Calculations on the nickel vanadium sulfide NiV2S4 [#12] with PBEsol yield a mean V-site bond distance (CN = 6) of 2.354 Å.